Computed values

Cr5Ga2C3 (R-3m)
functional: SG4
theoretical Eg: 0.00 eV

VCrGa (C2/m)
functional: HSE06
theoretical Eg: 0.00 eV

V4CrCo3 (P4/mmm), (001) biaxial strain, ε = +2%
functional: PBEsol+DMFT
theoretical Eg: 0.00 eV

MgAl2SnO6 (P-3m1)
functional: HSE06
theoretical Eg: 1.50 eV

La5MnOs3O16 (P-1)
functional: r2SCAN+U
theoretical Eg: 0.87 eV

Sc3Ag4Ge4 (Immm)
functional: r2SCAN
theoretical Eg: 0.00 eV

SrCaSb (I4/mmm)
functional: r2SCANh
theoretical Eg: 0.77 eV

Cu4MnTe4 (I-42m)
functional: r2SCAN+U
theoretical Eg: 0.00 eV

KNaMnSe3 (P-1)
functional: HSE06
theoretical Eg: 0.00 eV

CuPdAsSe2 (Cmc21)
functional: HSE06
theoretical Eg: 0.00 eV

AuZnInSe3 (Cm)
functional: HSE06
theoretical Eg: 0.18 eV

K2Sr2TeO6 (C2/m)
functional: HSE06
theoretical Eg: 4.00 eV

Zr2HfTaC2N2 (C2/m)
functional: HSE06
theoretical Eg: 0.00 eV

Zr3AgAl3Si2 (P-62m)
functional: HSE06
theoretical Eg: 0.00 eV

Ag2Al (Cmmm)
functional: LDA
theoretical Eg: 0.00 eV

Ti5V (P-62m)
functional: PBEsol
theoretical Eg: 0.00 eV